{"compound": "scheelite zirconium germanate", "method": "DFT (LDA)", "unit-cell volume (Z = 4) [Å³]": 243.4, "volume per atom [Å³]": 10.14}
{"compound": "SbC2N2H5F6", "space_group": "P2_1/c, No. 14", "method": "r2SCAN+rVV10", "unit-cell volume (64 atoms) [Å³]": 676.5}
{"compound": "LaZrPd2Ge2", "space_group": "P-3m1, No. 164", "method": "SevenNet-0 (machine-learned potential)", "unit-cell volume (Z = 1) [Å³]": 122.9, "volume per atom [Å³]": 20.49}
{"compound": "HfZrN2", "space_group": "P4/mmm, No. 123", "method": "DFT-r2SCAN", "unit-cell volume [Å³]": 47.16, "number of formula units Z": 1, "volume per atom [Å³]": 11.79}
{"compound": "ThB2C2", "space_group": "I4/mcm", "method": "DFT-r2SCAN", "unit-cell volume (20 atoms) [Å³]": 223.0}
{"compound": "Ca2AgAuAs2", "space_group": "P-6m2, No. 187", "method": "DFT-PBEsol", "unit-cell volume [Å³]": 130.4, "number of atoms in the cell": 6, "volume per atom [Å³]": 21.73}
{"compound": "CrPd6Au2", "space_group": "C2/m, No. 12", "method": "MACE-MPA-0 (machine-learned potential)", "unit-cell volume (18 atoms) [Å³]": 286.0}
{"compound": "Hg2SeTe", "space_group": "P-4m2, No. 115", "method": "SevenNet-l3i5+D3(BJ) (machine-learned potential)", "unit-cell volume [Å³]": 129.8, "number of formula units Z": 1}
{"compound": "Li6CdCl8", "space_group": "Fm-3m, No. 225", "method": "RPBE", "unit-cell volume [Å³]": 1239, "number of formula units Z": 4}
{"compound": "SrPdIrAl5", "space_group": "Imm2, No. 44", "method": "DFT-HSE06", "unit-cell volume [Å³]": 303.4, "number of atoms in the cell": 16}
{"compound": "Si3C5", "space_group": "P-43m, No. 215", "method": "PET-OMat-S (machine-learned potential)", "unit-cell volume [Å³]": 74.20, "number of formula units Z": 1}
{"compound": "FeCo2Zn", "space_group": "Fm-3m, No. 225", "method": "DFT-r2SCAN", "unit-cell volume [Å³]": 182.2, "number of atoms in the cell": 16}
{"compound": "TaWMo2As4", "space_group": "Pmm2, No. 25", "method": "PET-MAD-S 1.6 (machine-learned potential)", "unit-cell volume (Z = 2) [Å³]": 263.7}
{"compound": "SrAuPb2Ge", "space_group": "I4mm", "method": "BEEF-vdW", "unit-cell volume [Å³]": 298.9, "number of formula units Z": 2}
{"compound": "Y6GeSb3Se2", "space_group": "C2/m, No. 12", "method": "r2SCAN+rVV10", "unit-cell volume [Å³]": 646.1, "number of atoms in the cell": 24}
{"compound": "Sn3Ge3N8", "space_group": "R3, No. 146", "method": "DFT-PBE", "unit-cell volume (hexagonal axes, 42 atoms) [Å³]": 567.0, "volume per atom [Å³]": 13.50}